Simulation summary

| compound | symmetry | method | remark | result |
|---|---|---|---|---|
| CdMg2Se6Zn3 | P3m1 | PBEsol | - | cell volume (12 atoms) 235.5 Å³; volume per atom 19.63 Å³ |
| beta-OPb | - | rev-vdW-DF2 | - | cell volume 157.1 Å³; number of formula units Z 4; volume per atom 19.64 Å³ |
| BiCsF6 | R-3 | r2SCAN+rVV10 | - | cell volume (hexagonal axes) 425.0 Å³; number of formula units Z 3; volume per atom 17.71 Å³ |
| Ca2H4Pd | I4/mmm | SOGGA11 | - | cell volume (14 atoms) 183.0 Å³; volume per atom 13.07 Å³ |
| CuFeS2 | P-4m2 | WC | doubtful | cell volume (Z = 1) 64.14 Å³; volume per atom 16.04 Å³ |
| Co5Zr | F-43m | r2SCAN | - | cell volume 303.4 Å³; number of atoms in the cell 24 |
| YOs3AlSi | P63/mmc | MACE-MPA-0 (machine-learned potential) | - | cell volume (12 atoms) 198.8 Å³ |
| TiTa2O7 | Pnna | r2SCAN+rVV10 | - | cell volume 454.8 Å³; number of formula units Z 4 |